CuNiSbS₃ [P2₁2₁2₁, #19], V_S defect, crystallographic site 4a located at 0.21, 0.13, 0.91 / r2SCAN with HSE06 band edges (remark: further charges may be stable) / number of unpaired spins in charge state +1: 1 / number of unpaired spins in charge state 0: 0.00